DFT results

CuF5Na [C2/c, No. 15]; r2SCAN shifted to the HSE06 gap; calculated absorption onset relative to the band gap 0.09 eV; direct absorption onset at α = 10 μm⁻¹ 2.50 eV; direct contribution to the absorption coefficient at 589 nm 0.00 per μm; ideal PCE at 0.5 μm absorber thickness (direct transitions only) 12.0 %
AgCeKS3 [Cmcm, No. 63]; r2SCAN+rVV10 shifted to the HSE06 gap; calculated absorption onset relative to the band gap 0.19 eV; direct absorption onset at α = 10 μm⁻¹ 2.30 eV; direct contribution to the absorption coefficient at 589 nm 0.39 per μm; ideal PCE at 0.5 μm absorber thickness (direct transitions only) 17.9 %
Ba6As2PN [P21/c]; r2SCAN+rVV10 shifted to the HSE06 gap; calculated absorption onset relative to the band gap 0.55 eV; direct absorption onset at α = 10 μm⁻¹ 2.21 eV; direct contribution to the absorption coefficient at 589 nm 5.5 per μm; ideal PCE at 0.5 μm absorber thickness (direct transitions only) 21.9 %
BiLaS3 [P21/m, No. 11]; r2SCAN shifted to the HSE06 gap + spin-orbit coupling; calculated absorption onset relative to the band gap 0.03 eV; direct absorption onset at α = 10 μm⁻¹ 2.18 eV; direct contribution to the absorption coefficient at 589 nm 7.3 per μm; ideal PCE at 0.5 μm absorber thickness (direct transitions only) 31.7 %
ordered PbTe0.75S0.25 [P4/mmm, No. 123]; r2SCAN+rVV10 shifted to the HSE06 gap; calculated absorption onset relative to the band gap 0.54 eV; direct absorption onset at α = 10 μm⁻¹ 1.64 eV; direct contribution to the absorption coefficient at 589 nm 50 per μm; ideal PCE at 0.5 μm absorber thickness (direct transitions only) 12.1 %
AtKO3 [R3m, No. 160]; r2SCAN shifted to the HSE06 gap + spin-orbit coupling; calculated absorption onset relative to the band gap 0.00 eV; direct absorption onset at α = 10 μm⁻¹ 2.26 eV; direct contribution to the absorption coefficient at 589 nm 6.8 per μm; ideal PCE at 0.5 μm absorber thickness (direct transitions only) 31.2 %
Ca3Ni2O14Si4 [C2/c, No. 15]; r2SCAN+U shifted to the HSE06 gap; calculated absorption onset relative to the band gap 0.20 eV; direct absorption onset at α = 10 μm⁻¹ 3.80 eV; direct contribution to the absorption coefficient at 589 nm 0.00 per μm; ideal PCE at 0.5 μm absorber thickness (direct transitions only) 5.8 %
LaAc2NpO8 [P2/m]; r2SCAN shifted to the HSE06 gap; calculated absorption onset relative to the band gap 0.32 eV; direct absorption onset at α = 10 μm⁻¹ 3.00 eV; direct contribution to the absorption coefficient at 589 nm 0.00 per μm; ideal PCE at 0.5 μm absorber thickness (direct transitions only) 12.0 %
Cu2O7Se2 [Pba2, No. 32]; r2SCAN+rVV10 shifted to the HSE06 gap; calculated absorption onset relative to the band gap 0.01 eV; direct absorption onset at α = 10 μm⁻¹ 2.25 eV; direct contribution to the absorption coefficient at 589 nm 7.3 per μm; ideal PCE at 0.5 μm absorber thickness (direct transitions only) 29.2 %
CaNi2O5 [Pmmn, No. 59]; r2SCAN+U shifted to the HSE06 gap; calculated absorption onset relative to the band gap 0.06 eV; direct absorption onset at α = 10 μm⁻¹ 1.99 eV; ideal PCE at 0.5 μm absorber thickness (direct transitions only) 24.3 %
CsInSb [C2/m, No. 12]; r2SCAN+rVV10 shifted to the HSE06 gap; calculated absorption onset relative to the band gap 0.27 eV; direct absorption onset at α = 10 μm⁻¹ 1.63 eV; direct contribution to the absorption coefficient at 589 nm 23 per μm; ideal PCE at 0.5 μm absorber thickness (direct transitions only) 14.4 %
Ba2O5Ru [I4mm, No. 107]; r2SCAN shifted to the HSE06 gap; calculated absorption onset relative to the band gap 0.28 eV; direct absorption onset at α = 10 μm⁻¹ 2.33 eV; direct contribution to the absorption coefficient at 589 nm 0.00 per μm; ideal PCE at 0.5 μm absorber thickness (direct transitions only) 8.4 %
F7RhZn [Imma, No. 74]; r2SCAN shifted to the HSE06 gap; calculated absorption onset relative to the band gap 0.11 eV; direct absorption onset at α = 10 μm⁻¹ 2.45 eV; direct contribution to the absorption coefficient at 589 nm 0.00 per μm; ideal PCE at 0.5 μm absorber thickness (direct transitions only) 16.4 %
La2MgS5Zn [Cmc21, No. 36]; r2SCAN shifted to the HSE06 gap; calculated absorption onset relative to the band gap 0.54 eV; direct absorption onset at α = 10 μm⁻¹ 3.68 eV; direct contribution to the absorption coefficient at 589 nm 0.00 per μm; ideal PCE at 0.5 μm absorber thickness (direct transitions only) 9.7 %
ordered KLi2Sb0.5As0.5 [Pmm2, No. 25]; r2SCAN shifted to the HSE06 gap; calculated absorption onset relative to the band gap 0.65 eV; direct absorption onset at α = 10 μm⁻¹ 2.64 eV; direct contribution to the absorption coefficient at 589 nm 2.2 per μm; ideal PCE at 0.5 μm absorber thickness (direct transitions only) 20.2 %
CaMn2PN [Cmcm]; r2SCAN shifted to the HSE06 gap; calculated absorption onset relative to the band gap 0.16 eV; direct absorption onset at α = 10 μm⁻¹ 1.40 eV; direct contribution to the absorption coefficient at 589 nm 9.4 per μm; ideal PCE at 0.5 μm absorber thickness (direct transitions only) 28.6 %